{"compound": "Fe2MnAl", "space_group": "No. 139", "method": "r2SCAN, with independent particles", "imaginary part of the film's refractive index at 248 nm": 2.07, "248 nm refractive index (RI) of the film": 1.77}
{"compound": "Sr4MnTi3O12", "space_group": "No. 229", "method": "r2SCAN+U with the gap of HSE06, with independent particles", "imaginary part of the film's refractive index at 248 nm": 0.97, "248 nm refractive index (RI) of the film": 2.75}
{"compound": "Sb4Te2S", "space_group": "R-3m", "method": "r2SCAN+D4, with independent particles", "imaginary part of the film's refractive index at 248 nm": 2.43, "248 nm refractive index (RI) of the film": 0.93}
{"compound": "Y6RuO12", "space_group": "No. 148", "method": "r2SCAN with the gap of HSE06, with independent particles", "imaginary part of the film's refractive index at 248 nm": 0.13, "248 nm refractive index (RI) of the film": 2.00}